{"formula": "RbAuO", "sg": "I4/mmm", "xc": "r2SCAN+rVV10", "unit-cell volume [Å³]": 559.9, "number of atoms in the cell": 24}
{"formula": "CsBS2", "sg": "I4/mcm", "xc": "r2SCAN+rVV10", "unit cell volume [Å³]": 511.4, "number of formula units Z": 4}
{"formula": "BaLaRu2Ge2", "sg": "P4mm", "xc": "HSE12s", "volume of the conventional unit cell [Å³]": 150.8, "number of formula units Z": 1, "volume per atom [Å³]": 25.14}
{"formula": "RbLaZnSe3", "sg": "Cmcm", "xc": "r2SCAN+rVV10", "cell volume V [Å³]": 729.4, "number of formula units Z": 4}
{"formula": "Cs5Cl3Br2", "sg": "Immm", "xc": "optB88-vdW", "volume of the unit cell [Å³]": 875.0, "number of atoms in the cell": 20}
{"formula": "Cs2LuInCl6", "sg": "Fm-3m", "xc": "r²SCAN", "volume of the conventional unit cell [Å³]": 1406, "number of atoms in the cell": 40}
{"formula": "TiAuGa", "sg": "P-6m2", "xc": "PBEsol", "volume of the unit cell (6 atoms) [Å³]": 96.14}
{"formula": "Ge3N2", "sg": "R-3m", "xc": "HSE06", "cell volume V (hexagonal axes) [Å³]": 188.9, "number of atoms in the cell": 15, "volume per atom [Å³]": 12.59}